First-principles data

HSE06 predicts that vanadium incorporated on the germanium sublattice in Pb₃GeO₅ (P2₁, #4) (remark: further charges may be stable) has a trap level E_t − E_v (+1/0) of 2.47 eV, a trap depth E_c − E_t (+1/0) of 0.83 eV, a trap level E_t − E_v (0/-1) of 2.95 eV and a trap depth E_c − E_t (0/-1) of 0.36 eV.
r2SCAN+rVV10 with HSE06 band edges gives thulium incorporated on the tungsten sublattice (Tm_W) in tungstenite (WS₂) (P6₃/mmc, #194) (remark: further charges may be stable; 4f levels left out) a trap level E_t − E_v (0/-1) of 0.12 eV and a trap depth E_c − E_t (0/-1) of 1.46 eV.
r2SCAN+rVV10 with HSE06 band edges predicts that Mg on Al's site in ZnAl2Te4 (I-4) (site 2b at 0 0 0.5) has a trap level E_t − E_v (0/-1) of 0.09 eV and a trap depth E_c − E_t (0/-1) of 2.35 eV.
r2SCAN with HSE06 band edges predicts that Mg on Ge's site in Mg2Ge3O8 (C2/m) (site 2a at 0 0 0) (remark: further charges may be stable) has a trap level E_t − E_v (-1/-2) of 2.08 eV and a trap depth E_c − E_t (-1/-2) of 3.24 eV.
r2SCAN with HSE06 band edges gives carbon incorporated on the silicon sublattice (C_Si) in SnPt₂Ti₂Si (Pm, #6) (Wyck. 1a, frac. coords. 0.25 0 0.24) a trap level E_t − E_v (0/-2) of 0.96 eV, a trap depth E_c − E_t (0/-2) of 0.47 eV, a trap level E_t − E_v (-2/-3) of 1.13 eV and a trap depth E_c − E_t (-2/-3) of 0.30 eV.
HSE06 predicts that a sulfur-on-germanium antisite defect (S_Ge) in Rb₂GeS₃ (C2/m, #12) has a trap level E_t − E_v (-1/-2) of 2.55 eV and a trap depth E_c − E_t (-1/-2) of 0.84 eV.
HSE06 gives niobium incorporated on the aluminum site (Nb_Al) in Al₂SiO₅ glass (site average) (remark: this method failed its lab check; a learned potential made the glass; HSE06 spreads holes too much in silica) a trap level E_t − E_v (+1/-1) of 4.13 eV and a trap depth E_c − E_t (+1/-1) of 1.60 eV.
HSE06 gives a mercury-on-magnesium antisite defect (Hg_Mg) in HgMgSe₂ (P4̄m2, #115) (remark: further charges may be stable) a trap level E_t − E_v (+2/0) of 0.06 eV and a trap depth E_c − E_t (+2/0) of 1.45 eV.
HSE06 gives a vacant sodium site (Va_Na) in TaNdNaKO₅ (P4/nmm, #129) (remark: 4f levels left out) a trap level E_t − E_v (+3/+2) of 0.43 eV and a trap depth E_c − E_t (+3/+2) of 4.54 eV.
r2SCAN gives Zn on Al's site next to a vacancy of Al in α-Al2O3 (R-3c) (remark: Zn_Al–v_Al(0) can rearrange into a lower defect; Zn_Al–v_Al can rearrange into a lower defect) a trap level E_t − E_v (0/-1) of 0.77 eV.
HSE06 predicts that a vacant cadmium site (Va_Cd) in CdMgTe₂ (R3m, #160) (remark: further charges may be stable) has a trap level E_t − E_v (+2/0) of 0.43 eV, a trap depth E_c − E_t (+2/0) of 1.79 eV, a trap level E_t − E_v (0/-1) of 0.75 eV, a trap depth E_c − E_t (0/-1) of 1.47 eV, a trap level E_t − E_v (-1/-2) of 0.81 eV and a trap depth E_c − E_t (-1/-2) of 1.41 eV.
r2SCAN with HSE06 band edges gives a vacant oxygen site (Va_O) in PbAs₂O₆ (P3̄1m, #162) (remark: further charges may be stable) a trap level E_t − E_v (+2/0) of 2.02 eV, a trap depth E_c − E_t (+2/0) of 1.84 eV, a trap level E_t − E_v (0/-2) of 2.48 eV and a trap depth E_c − E_t (0/-2) of 1.38 eV.
HSE06 predicts that silver incorporated on the zinc sublattice (Ag_Zn) in B4 ZnO has a trap level E_t − E_v (+1/0) of 0.28 eV, a trap depth E_c − E_t (+1/0) of 2.25 eV, a trap level E_t − E_v (0/-1) of 1.14 eV and a trap depth E_c − E_t (0/-1) of 1.39 eV. As measured, ZnO (P63mc) has a defect level above the valence band of 200 meV (for Ag, acceptor, approximate) and a defect level below the conduction band of 0.23 eV (for Ag, acceptor).
HSE06 predicts that lanthanum incorporated on the strontium sublattice (La_Sr) in Y₂SrS₄ (Pnma, #62) has a trap level E_t − E_v (+1/0) of 2.73 eV and a trap depth E_c − E_t (+1/0) of 0.03 eV.
r2SCAN gives selenium on a lattice site (Se_Si) in Si-I a trap level E_t − E_v (+2/+1) of 0.22 eV and a trap level E_t − E_v (+1/0) of 0.58 eV. Measurements on Si (Fd-3m) find a defect level below the conduction band of 593.2 meV (for Se, double donor, second donor level (+/++), optical, optical absorption) and a defect level below the conduction band of 306.7 meV (for Se, donor, optical ionisation energy).
r2SCAN with HSE06 band edges predicts that the zirconium self-interstitial (Zrᵢ) in t-ZrO₂ (remark: further charges may be stable) has a trap level E_t − E_v (+2/+1) of 4.02 eV and a trap depth E_c − E_t (+2/+1) of 1.68 eV.